Calculations on ZrMo5 (space group Cmmm) with r²SCAN+rVV10 yield a volume of 16.3 Å³/atom.

Calculations on the point defect S_N in Mg2TaN3 (space group C2/m) (8j position, fractional coordinates 0.25, 0.17, 0.27, at the defect's most favourable allowed chemical potentials) with r²SCAN with HSE06 band edges (remark: further charges may be stable) yield a formation energy with Fermi level in mid gap of 1.63 eV.

With r2SCAN meta-GGA, we obtain for Cr2Al3 (space group P4132) a net moment of 0.00 μB/atom.

With r²SCAN and r²SCAN+rVV10, we obtain for Ba2YGaS5 (space group Cmc2_1) a highest polar longitudinal frequency of 395 cm-1.